Computed values

intermetallic Y3Cu2Al7 [R-3m, rhombohedral] by r2SCAN meta-GGA => unit cell volume (hexagonal axes) 658.1 Å³, number of atoms in the cell 36
Na2KVF6 [Fm-3m] by DFT (PBEsol) => volume of the conventional unit cell (Z = 4) 655.9 Å³
CdHg3Zn2O6 [P3m1] by rSCAN => unit cell volume (12 atoms) 182.0 Å³
NaSc(SeO3)2 [Pnma, orthorhombic] by vdW-DF-cx => volume of the conventional unit cell (40 atoms) 570.0 Å³, volume per atom 14.25 Å³
CuAs2O3Cl [P6mm] by r2SCAN+rVV10 => volume of the unit cell (Z = 1) 109.1 Å³
half-Heusler FeZrTe by r2SCAN+rVV10 => unit cell volume 220.1 Å³, number of formula units Z 4
intermetallic RhCuAl [Fmmm, orthorhombic] by DFT (PBEsol) => cell volume 324.1 Å³, number of atoms in the cell 24
MgTlO6Br [P312, trigonal] by MACE-MPA-0 (machine-learned potential) => unit cell volume (Z = 1) 109.6 Å³
BiMoN3 (bismuth molybdenum nitride) [Pmc21, orthorhombic] by r2SCAN+SOC => unit cell volume 143.4 Å³, number of atoms in the cell 10, volume per atom 14.34 Å³
PbLaAuF8 (lead lanthanum gold fluoride) [I-4, tetragonal] by r2SCAN meta-GGA => conventional cell volume 467.3 Å³, number of atoms in the cell 22
Hf2Zr3TiN6 [P3m1] by DFT (PBEsol) => volume of the unit cell (12 atoms) 135.0 Å³, volume per atom 11.25 Å³
MgGeO2 [Pnma] by DFT (PBEsol) => volume of the unit cell (16 atoms) 214.9 Å³
BaGeTe3 [P-1, triclinic] by PET-OMAD-S (machine-learned potential) => unit cell volume 357.1 Å³, number of formula units Z 2, volume per atom 35.71 Å³
WSSe [P3m1, trigonal] by GFN1-xTB (tight binding) => volume of the unit cell 214.3 Å³, number of atoms in the cell 12
Li2SbO(PO4) [P4/ncc, tetragonal] by r2SCAN meta-GGA => volume of the unit cell (36 atoms) 460.4 Å³
Mn2ZrO6 (manganese zirconium oxide) [P42/mnm, tetragonal] by r2SCAN meta-GGA => conventional cell volume (Z = 2) 186.7 Å³
MgPb2Sn2Se5 (magnesium lead tin selenide) [Imm2, orthorhombic] by r2SCAN meta-GGA => unit cell volume 540.2 Å³, number of atoms in the cell 20
NaCu4Sb2 (sodium copper antimonide) [R-3m, rhombohedral] by r2SCAN meta-GGA => conventional cell volume (hexagonal axes) 395.9 Å³, number of formula units Z 3
TaW2ReS8 [Cm] by r2SCAN+D3(BJ) => unit cell volume (Z = 2) 431.6 Å³, volume per atom 17.98 Å³
MnFe5B3 [Fmmm] by r2SCAN meta-GGA => cell volume (72 atoms) 668.2 Å³
Ba2CaRuFe2O9 [P-3m1, trigonal] by r2SCAN+rVV10 => volume of the unit cell (Z = 1) 181.1 Å³
CsLiCdS2 (cesium lithium cadmium sulfide) [P3m1, trigonal] by DFT (PBEsol) => unit cell volume (5 atoms) 126.0 Å³
CaIr2SiGe [P4/nmm, tetragonal] by r2SCAN+D3(BJ)-ATM => unit-cell volume (10 atoms) 171.1 Å³
Ta4Nb3C7 [R-3m] by PET-OMat-S (machine-learned potential) => unit cell volume (hexagonal axes) 475.3 Å³, number of formula units Z 3, volume per atom 11.32 Å³
Mg3Cd2ZnS6 (magnesium cadmium zinc sulfide) [P-4m2, tetragonal] by r2SCAN meta-GGA => unit cell volume 275.5 Å³, number of atoms in the cell 12
2H-WTe2 [P63/mmc] by r2SCAN+D4 => unit cell volume (6 atoms) 155.4 Å³, volume per atom 25.90 Å³
2H-LiNbS2 [P63/mmc] by DFT-LDA => unit cell volume (Z = 2) 119.8 Å³
FeGe2 [Fmmm] by SevenNet-0 (machine-learned potential) => volume of the conventional unit cell (Z = 8) 346.9 Å³, volume per atom 14.45 Å³
SnSb (tin antimonide) [Pmna, orthorhombic] by PET-OMAD-S (machine-learned potential) => unit-cell volume (Z = 4) 220.4 Å³
In3P2As [C222] by PET-OMat-S (machine-learned potential) => cell volume V (Z = 4) 659.5 Å³, volume per atom 27.48 Å³
intermetallic TiPtCu2 [P21/m, monoclinic] by EAM (force field) => volume of the unit cell 108.6 Å³, number of atoms in the cell 8, volume per atom 13.57 Å³
CdSnZn2O4 (cadmium tin zinc oxide) [P2/m, monoclinic] by DFT (PBEsol) => cell volume (Z = 1) 95.62 Å³, volume per atom 11.95 Å³